Simulation summary

With r²SCAN+SOC, we obtain for Ta₃Mo in P4/nmm a cell volume per atom of 17.3 Å³/atom.
Calculations on GaAl2As2Sb in I-4m2 with PBEsol on HSE06 bands with spin–orbit coupling yield an orientation-averaged electron mobility at 300 K of 714.3 cm²/Vs, an in-plane (basal) electron mobility at 300 K of 784.6 cm²/Vs, an electron mobility parallel to c at 300 K of 573.8 cm²/Vs, a μh (300 K, directional average) of 568.0 cm²/Vs, an in-plane (ab) hole mobility at 300 K of 668.9 cm²/Vs and a hole mobility μh along [001] at 300 K of 366.2 cm²/Vs.
With HSE06, we obtain for the carbon interstitial (Cᵢ) in a-Hf₃₃.₃₃O₆₆.₆₇ (mean across sites) (remark: this method failed its lab check; a learned potential made the glass) a (−1/−2) charge transition level above the VBM of 3.47 eV, a (−1/−2) charge transition level below the CBM of 2.14 eV, a (−2/−3) charge transition level above the VBM of 4.54 eV, a (−2/−3) charge transition level below the CBM of 1.08 eV, a (−3/−4) charge transition level above the VBM of 3.61 eV and a (−3/−4) charge transition level below the CBM of 2.00 eV.
Calculations on InGeSiP in Pmn2₁ with r2SCAN yield an electronic dielectric constant of 11.62.
Calculations on LaBO₃ in P1̄ with r2SCAN yield a me* of 14.00 mₑ.
Calculations on amorphous 39.2B₂O₃·27.5Al₂O₃·33.3SiO₂ with r²SCAN+rVV10 (remark: a learned potential made the glass; this method failed its lab check; its conductivities tend to be low) yield an Allen-Feldman thermal conductivity at 600 K of 0.947 W/m-K.
With r2SCAN, we obtain for Li₄CuOsO₆ in C2 a spin-orbit-corrected cohesive energy E_coh of 4.57 eV/atom.
With r2SCAN, we obtain for Mg2Pd6Te in P-62m an E_f of -0.43 eV/atom.
With r²SCAN+rVV10, we obtain for BaTe₃(001) (P4̄2₁m)/BaSnO₃(100) (Pm3̄m) a work of separation of 0.358 J/m^2, a smallest cross-interface atomic separation of 2.62 Å and an interface dipole (ID) of -0.109 eV.
With r²SCAN+U, we obtain for TiNbO₄ in Cmmm an elastic shear modulus of 97.8 GPa, a Young's modulus (Y) of 253 GPa, a Poisson's ratio of 0.29, a D_calc of 5.03 g/cm3, a K of 203 GPa and a Ranganathan–Ostoja-Starzewski anisotropy index of 1.9.
With r²SCAN+rVV10, we obtain for Mg₂In₅Bi₄ in P2/m an In 5s contribution to N(EF) in states per eV per In atom of 0.10, an In 5p contribution to N(EF) in states per eV per In atom of 0.25, a Bi 6s contribution to N(EF) in states per eV per Bi atom of 0.036 and a Bi 6p contribution to N(EF) in states per eV per Bi atom of 0.50.
With r2SCAN, we obtain for Sc₃CuZn₃ in Imm2 an electric field gradient (EFG) Vzz at copper nuclei of 6.76 ×10²¹ V/m², an asymmetry parameter of the electric field gradient at Cu of 0.05, a Cu quadrupolar coupling constant CQ (absolute value) of 35.9 MHz and a highest pure quadrupole resonance frequency of copper of 18.0 MHz.